First-principles data

Formula, Symmetry, Case, Theory, Remark, Result
PtPb, P63/mmc, -, r2SCAN meta-GGA, -, magnetic moment 0.00 μB/atom
KBrF2, R-3m, -, r2SCAN meta-GGA, -, mean Bader effective charge Q_B of K 0.91 e; mean Bader effective charge Q_B of Br 0.41 e; mean Bader effective charge Q_B of F -0.66 e
VMoNiIr, Pmmm, -, r2SCAN meta-GGA, -, volume per atom 13.2 Å^3/atom
GeNTe, C2/m, "(11-1) surface, ending in Te over Ge, from the bulk band edges", HSE06 hybrid DFT, -, E_vac − E_CBM 3.81 eV
RuPt2Al4, R-3m, -, r2SCAN meta-GGA, -, average interband ε₂ between 800 and 2500 nm 20
Y4Al4O11, Pm, -, r2SCAN meta-GGA, signs depend on the cell's orientation, NLO coefficient d31 -6.65 pm/V; NLO coefficient d13 2.95 pm/V; NLO coefficient d33 -2.82 pm/V; NLO coefficient d11 -1.80 pm/V; NLO coefficient d32 1.44 pm/V; NLO coefficient d12 0.21 pm/V
YMg2Co, P-1, -, r2SCAN meta-GGA, "metallic, and in good metals electrons carry most of the heat", bulk/shear modulus ratio 2.59; speed of longitudinal sound waves 4.40 km s⁻¹; sound velocity v_T (shear mode) 2.22 km s⁻¹; mean sound speed 2.49 km s⁻¹; Debye temperature (Θ_D) 267 K; minimum lattice thermal conductivity 0.64 W/(m K)
Pb(OH)Cl, Pnma, "(100) surface, ending in PbH over O", r2SCAN meta-GGA, -, surface energy per unit area 0.21 J/m2
Li8CeO6, R-3, free holes, HSE06+SOC, -, Seebeck coefficient S at T = 300 K and doping concentration 1e+18 cm⁻³ 752 μV/K; Seebeck coefficient S at T = 300 K and doping concentration 1e+19 cm⁻³ 554 μV/K; Seebeck coefficient S at T = 300 K and doping concentration 1e+20 cm⁻³ 356 μV/K; Seebeck coefficient S at T = 300 K and doping concentration 1e+21 cm⁻³ 162 μV/K
Rb3K3MnBr8, R-3m, -, r2SCAN+U+rVV10, -, convex hull distance ΔE_hull 34 meV atom⁻¹; D_calc 3.09 g/cc
TlSmP2Se6, P21, -, r2SCAN+rVV10, -, G 15.0 GPa; E 38.4 GPa; Poisson ratio (ν) 0.28; D_calc 5.64 g/cc; bulk modulus 28.8 GPa; universal anisotropy factor A_U 0.47
"Si91O9 glass (at.%, density 2.122 g/cm³)", -, -, r2SCAN+rVV10, a learned potential made the glass, "constant-volume specific heat (harmonic approximation, 100 K) 0.309 J g⁻¹ K⁻¹; constant-volume specific heat (harmonic approximation, 150 K) 0.480 J g⁻¹ K⁻¹; constant-volume specific heat (harmonic approximation, 200 K) 0.601 J g⁻¹ K⁻¹; constant-volume specific heat (harmonic approximation, 250 K) 0.683 J g⁻¹ K⁻¹; constant-volume specific heat (harmonic approximation, 300 K) 0.739 J g⁻¹ K⁻¹; constant-volume specific heat (harmonic approximation, 400 K) 0.807 J g⁻¹ K⁻¹"
Sc4In2O9, P-3c1, -, PBE0, -, calculated smallest valence-to-conduction band separation at the same k-point 6.29 eV; D_calc 5.12 g/cc
post-perovskite CaRuO3, -, at 300 K, r2SCAN meta-GGA, -, median v_g of heat-carrying phonons along the κ_max direction 3.1 km s⁻¹; median relaxation time of heat-carrying phonons along the highest-κ direction 5.4 ps
Y2AuSi, P21/m, -, r2SCAN meta-GGA, -, average interband ε₂ between 800 and 2500 nm 19
SrRu2Al9, P6/mmm, -, r2SCAN meta-GGA, -, λ at the reflectance dip 730 nm; reflectance at the dip 38 %
HfZrMo2S4Se4, C2/m, -, GFN1-xTB (tight binding), doubtful: it relaxed to a cell whose proportions differ from the given one's by over 8%, volume per atom 21.4 Å^3/atom
Bi2WO4(TeO3)2, C2/c, "antimony-for-tellurium substitution (SbTe), in the growth that favours it most", r2SCAN+rVV10 with HSE06 band edges, -, formation energy (E_F = E_g/2) 0.92 eV
TaCoAl, Imma, -, DFT (PBEsol), without LO-TO splitting, top zone-centre optical mode 540 cm⁻¹
NbVMn2, Pmma, -, r2SCAN meta-GGA, -, distance between the nearest vanadium and manganese atoms 2.59 Å; distance between the nearest niobium and manganese atoms 2.63 Å
Ti3CuO, Cmcm, -, r2SCAN meta-GGA, -, plasma energy ħω_p 2.9 eV; rms Fermi velocity 0.23 ×10⁶ m/s; sum of the spin-up and spin-down DOS at the Fermi energy 0.77 per eV per atom; λ 0.58; transport electron-phonon coupling constant 0.69; phonon energy at which the cumulative transport electron-phonon coupling reaches half its total 19 meV
YBr3, R-3, at 300 K, r2SCAN+rVV10, -, heat-carrier mean free path (median) 11 nm; median v_g (heat carriers) 1.3 km s⁻¹; median heat-carrier lifetime 7.6 ps
Fe4O3F5, Cmcm, at 300 K, r2SCAN+U, -, intragrain lattice thermal conductivity along a for a grain size of 100 nm 4.6 W/(m K); b-axis κ_ph within one 100 nm crystallite 6.2 W/(m K); c-axis κ_ph within one 100 nm crystallite 5.4 W/(m K)
NaO2Cl(1 0 0) surface, C2/c, 8.7 Å film, TASK, -, calculated smallest direct gap 3.936 eV